Computed values

- rhombohedral CrSc6O12 (R-3): r²SCAN unit-cell volume (hexagonal axes, 57 atoms) 623.6 Å³
- orthorhombic MnKO2 (Cmc21): r²SCAN+U+rVV10 unit-cell volume 206.1 Å³, number of formula units Z 4, volume per atom 12.88 Å³
- In3TiSn2O6 (C2/c): r²SCAN unit-cell volume 728.2 Å³, number of atoms in the cell 48
- tetragonal YBa2O3F (P4/nmm): BLYP unit-cell volume 277.3 Å³, number of atoms in the cell 14
- Ti4Co5Ag (P4/mmm): PBEsol unit-cell volume (Z = 1) 127.5 Å³
- triclinic MoLiO2 (P-1): r²SCAN unit-cell volume (16 atoms) 146.9 Å³
- monoclinic CoCuBr4 (P2/m): r²SCAN unit-cell volume 154.0 Å³, number of atoms in the cell 6
- cubic SnTi3 (Pm-3m): r²SCAN unit-cell volume 73.68 Å³, number of atoms in the cell 4, volume per atom 18.42 Å³
- triclinic NbBr5 (P-1): r²SCAN0 unit-cell volume (12 atoms) 403.0 Å³
- monoclinic WPtVMoSe8 (P2): rev-vdW-DF2 unit-cell volume (12 atoms) 252.8 Å³, volume per atom 21.06 Å³
- monoclinic Ag2CO3: r²SCAN+D4 unit-cell volume (Z = 2) 146.5 Å³, volume per atom 12.21 Å³
- tetragonal PdSc5Ge4 (P4/mmm): PET-OMat-S (machine-learned potential) unit-cell volume (Z = 1) 188.8 Å³, volume per atom 18.88 Å³
- rhombohedral Al4RuCo2 (R3m): r²SCAN unit-cell volume (hexagonal axes) 284.7 Å³, number of atoms in the cell 21, volume per atom 13.56 Å³
- triclinic Ag2HF3 (P-1): r²SCAN unit-cell volume 151.0 Å³, number of atoms in the cell 12, volume per atom 12.58 Å³
- TiPd2 (Immm): TM unit-cell volume 90.06 Å³, number of atoms in the cell 6, volume per atom 15.01 Å³
- K3NaNi4Si4O14 (P312): r²SCAN+U unit-cell volume 287.0 Å³, number of atoms in the cell 26